compound & space group & case & theory & remark & result & measured \\
\hline
CaZrV2O8 & I-4m2 & Mo on V's site, site 2b at 0 0 0.5 & r2SCAN with HSE06 band edges & further charges may be stable & (0/1+) level relative to the valence band maximum 3.54 eV; (0/1+) level's depth below the conduction band minimum 0.44 eV & - \\
Cu$_{2}$Ni$_{2}$O$_{5}$ & P$\bar{3}$m1, No. 164 & - & r2SCAN+U & - & mass per unit volume 6.19 g/cc; energy above the convex hull of competing phases 123 meV/atom & - \\
La4Pd2O & I4/mmm & - & DFT (r2SCAN) & - & computed energy gap 0.00 eV & - \\
KSrMnBr$_{5}$ & C2/c, No. 15 & - & r2SCAN+U+rVV10 & - & E$_{hull}$ 80 meV/atom; mass per unit volume 3.34 g/cc & - \\
RbLiZnO$_{2}$ & P3m1, No. 156 & - & PET-OMAD-S (machine-learned potential) & without LO-TO splitting & highest-frequency Γ mode without LO–TO splitting 546 cm-1 & - \\
CoNi$_{3}$As$_{2}$ & Ibam, No. 72 & - & DFT (r2SCAN) & - & NN Ni–As separation 2.28 angstrom; NN Co–As separation 2.32 angstrom & - \\
Tl3CeBi2S6 & C2/m, #12 & - & r2SCAN+rVV10 & - & E$_{hull}$ 0.0 meV/atom; cohesive energy 3.81 eV per atom; mass per unit volume 6.94 g/cc; ΔH$_{f}$ (incl. SOC) -0.801 eV per atom & - \\
SrB$_{4}$O$_{7}$ (1 0 0) & Pmn2$_{1}$, No. 31 & half a layer of SrO termination above B, from the bulk band edges & DFT (r2SCAN) & - & E$_{vac}$ − E$_{CBM}$ -2.69 eV & - \\
CaLa$_{2}$N & R$\bar{3}$m, No. 166 & - & r2SCAN+rVV10 & - & imaginary part of the interband dielectric function at 0.5 eV 46; imaginary part of the interband dielectric function at 0.75 eV 34; imaginary part of the interband dielectric function at 1 eV 31; imaginary part of the interband dielectric function at 1.25 eV 21; imaginary part of the interband dielectric function at 1.5 eV 15; imaginary part of the interband dielectric function at 2 eV 6.2 & - \\
Hf$_{2}$TaGe$_{2}$ (2 1 1) & P4/mbm, No. 127 & - & DFT (r2SCAN) & - & surface energy γ 2.00 J m⁻² & - \\
Nb$_{6}$AlGaC$_{2}$ & Amm2, No. 38 & (010) plane strained biaxially by +2% & DFT (r2SCAN) & - & average volume per atom 15.2 A^3/atom & - \\
KSb & P2$_{1}$/c, No. 14 & $\mathrm{Ge_{Sb}}$, reduced coordinates (0.32, 0.6, 0.29), position 4e & hybrid DFT (HSE06) & - & (0/1+) level relative to the valence band maximum 0.29 eV; (0/1+) level's depth below the conduction band minimum 0.94 eV; (1-/0) level relative to the valence band maximum 0.88 eV; (1-/0) level's depth below the conduction band minimum 0.35 eV & - \\
Cs$_{2}$V$_{2}$O$_{5}$ & C2/m, No. 12 & - & r2SCAN+U & - & magnitude of the V quadrupole coupling constant 10.9 MHz; max. NQR freq. (V) 2.24 MHz & - \\
Mn$_{2}$IrSi & I$\bar{4}$m2, No. 119 & - & DFT (r2SCAN) & - & 400–700 nm absorption cross section per volume of a sphere in water in the small-particle limit 10 μm²/μm³; 700–1350 nm absorption cross section per volume of a sphere in water in the small-particle limit 3.9 μm²/μm³ & - \\
Ta$_{2}$IrPd & P4/mmm, No. 123 & - & DFT (r2SCAN) & - & electronic DOS at the Fermi energy 0.69 per eV per atom & - \\
MnBe$_{12}$ & I4/mmm, No. 139 & - & DFT (r2SCAN) & - & modulus of elasticity in shear 131 GPa; E 286 GPa; Poisson's ratio σ 0.09; mass per unit volume 2.53 g/cc; bulk modulus −V(∂P/∂V) 117 GPa; universal elastic anisotropy (A$_{U}$) 0.17 & density 2.403 g/cm³ (X-ray density) \\